- LaMgCo2Ge2 (space group P4mm): r2SCAN mean imaginary dielectric constant ε₂ due to interband transitions at wavelengths of 800 to 2500 nm 22
- tetragonal Nd₂Ni₂In (space group P4/mbm, no. 127): r2SCAN 11 component of the elastic stiffness tensor in Voigt notation 107 GPa, 12 component of the elastic stiffness tensor in Voigt notation 58.7 GPa, 13 component of the elastic stiffness tensor in Voigt notation 63.7 GPa, 33 component of the elastic stiffness tensor in Voigt notation 104 GPa, 44 component of the elastic stiffness tensor in Voigt notation 44.0 GPa, 66 component of the elastic stiffness tensor in Voigt notation 40.1 GPa
- orthorhombic TiTaSi (space group Fddd, no. 70): r2SCAN nearest-neighbour Si–Si distance 2.49 angstrom, distance between the nearest tantalum and silicon atoms 2.62 angstrom, distance between the nearest titanium and silicon atoms 2.63 angstrom
- c-boron nitride, holes in the valence band: r²SCAN+SOC Seebeck coefficient at 900 K and a carrier concentration of 1e+18 cm⁻³ 733 μV K⁻¹, Seebeck coefficient at 900 K and a carrier concentration of 1e+19 cm⁻³ 535 μV K⁻¹, Seebeck coefficient at 900 K and a carrier concentration of 1e+20 cm⁻³ 338 μV K⁻¹, Seebeck coefficient at 900 K and a carrier concentration of 1e+21 cm⁻³ 154 μV K⁻¹
- CaCuAgSi2 (space group I-4m2): r2SCAN nearest-neighbour Si–Si distance 2.31 angstrom, distance between the nearest silver and silicon atoms 2.50 angstrom, distance between the nearest copper and silicon atoms 2.50 angstrom, distance between the nearest calcium and silicon atoms 3.15 angstrom
- tetragonal Ca₂CuGa₃Ge₄ (space group P4̄m2, no. 115): r2SCAN unscreened plasma energy of the conduction electrons 5.53 eV, minimum Drude plasma frequency over polarization directions 1.77 eV, first (lowest) plasmon energy 14.19 eV, opaque-surface solar absorptance α_sol 38 %, VLT (10 nm film) 17 %, hyperbolic bandwidth 0.62 eV
- monoclinic CrON (space group C2/m, no. 12): r2SCAN slope of ln(magnetic moment) vs. ln(volume) 1.02, bulk modulus B 246 GPa
- ZnSn₀.₃₇₅Si₀.₆₂₅P₂ (space group I4̄2d, no. 122), random substitutional alloy: r2SCAN formation energy per atom -0.34 eV atom⁻¹
- tetragonal Y₂Rh₅InSi₂ (space group P4/mbm, no. 127): r2SCAN ρλ figure of merit along the worst transport axis 64.4 ×10⁻¹⁶ Ω m²
- monoclinic VAs₃O₉ (space group Cc, no. 9): r²SCAN+U 46 component of the elastic stiffness tensor in Voigt notation 3.3 GPa
- Ge2NbN4 (space group P63/mmc): r²SCAN, for the best-conducting or the mean polarisation interband onset energy (interband ε₂ = 1, best-conducting or average polarisation) 1.89 eV
- C6H16N2O7P2Zn (space group P-1): r²SCAN+rVV10 principal EFG component V_zz at the Zn site -1.11 ×10²¹ V/m², η_Q(Zn) 0.86, absolute value of eQV_zz/h at the zinc nucleus 3.26 MHz, position of the highest-frequency peak in the zinc NQR spectrum 0.883 MHz
- xenotime YPO4 (space group I41/amd), at 300 K: r2SCAN median MFP of heat-carrying phonons 46 nm, median speed of heat-carrying phonons 4.0 km s⁻¹, median τ of heat-carrying phonons 11 ps
- full-Heusler Co₂TiGe: r2SCAN reflectivity at 450 nm 59 %, reflectivity at 550 nm 54 %, reflectivity at 633 nm 47 %, reflectivity at 650 nm 46 %
- rhombohedral Ni₂CoTeO₆ (space group R3, no. 146): HSE06 calculated electronic band gap 3.08 eV
- Cu3Ir4Si2 (space group P-3m1): MACE-MPA-0 (machine-learned potential) softest optical mode frequency at q = 0 (negative if unstable) 82.89 cm^-1
- tetragonal CoGa₃ (space group P4₂/mnm, no. 136), single selenium impurity atom: r2SCAN (remark: it replaces Co; with a chemical potential of -0.75 eV for the replaced atom) dissolution energy from the elemental solute 0.93 eV
- zinc-blende indium phosphide: r²SCAN+rVV10 specific heat capacity at 300 K 0.310 J/g·K
- CdZnS2 (space group Pna21), interstitial S: r²SCAN with HSE06 band edges ZPL (e⁻ capture at q = +1) 2.00 eV, reorganization energy for electron capture by the q = +1 defect 0.40 eV, average phonon energy ⟨ħω⟩ for electron trapping at a defect of charge +1 37 meV, S (Huang–Rhys, lower bound) for e⁻ capture at q = +1 10.8, classical electron capture barrier ΔE_b (initial charge +1) 1.63 eV, peak photon energy emitted if electron capture by the +1 charge state is radiative 1.61 eV
- tetragonal ordered CuIn₀.₅Al₀.₅S₂ (space group I4̄2m, no. 121), (100) face, terminated by 2 S over Cu₂InAl, from the bulk band edges: r2SCAN CBM depth below vacuum 3.80 eV
- trigonal RhC₆N₆H₃ (space group P3̄1m, no. 162), (0001) biaxial strain, ε = +1.2%: HSE06+BSE refractive index at 589 nm including excitonic effects 1.762
- RbCrP2Se6S (space group C2): HSE06 calculated minimum direct energy gap 2.48 eV
- tetragonal AgBiF₄ (space group I4₁md, no. 109): r2SCAN mean Bader effective charge Q_B of Ag 0.81 e, mean Bader effective charge Q_B of Bi 2.25 e, mean Bader effective charge Q_B of F -0.76 e
- tetragonal Pd₂AuIn₂ (space group P4/mbm, no. 127): r2SCAN principal EFG component V_zz at the Pd site 2.74 ×10²¹ V/m², η_Q(Pd) 0.31, absolute value of eQV_zz/h at the palladium nucleus 43.8 MHz, position of the highest-frequency peak in the palladium NQR spectrum 12.9 MHz, principal EFG component V_zz at the In site 11.0 ×10²¹ V/m², η_Q(In) 0.77
- cubic Y₃MgN (space group Pm3̄m, no. 221), neutral N vacancy (VN), N-rich conditions: r2SCAN formation enthalpy 4.26 eV
- tetragonal V₂MoMn (space group P4/mmm, no. 123): r2SCAN average vanadium spin moment with its induced spin polarisation included 1.12 μ_B, average manganese spin moment with its induced spin polarisation included 2.62 μ_B
- trigonal MgCoF₆ (space group P3̄1c, no. 163): r²SCAN+U Curie–Weiss temperature -13 K
- cubic Y₄FeGa₆Ge₆ (space group Im3̄m, no. 229): r2SCAN net spin moment 0.00 Bohr magnetons per atom
- YScNi2 (space group Amm2): r2SCAN hyperbolic bandwidth 0.00 eV, mean imaginary dielectric constant ε₂ due to interband transitions at wavelengths of 800 to 2500 nm 35
- Cu5Au5Sn2 (space group P2), at 10 GPa: SevenNet-l3i5 (machine-learned potential) volume per atom 15.3 A^3/atom
- Ag4SnSb (space group P4/mmm): MS1 density of states within about 0.2 eV of the Fermi energy 0.323 states/eV per atom
- MoNi4 (space group I4/m): r2SCAN perceptual lightness L* 86, CIE 1976 a* coordinate -1, CIE b* 0.00, CIE 1976 a,b chroma 1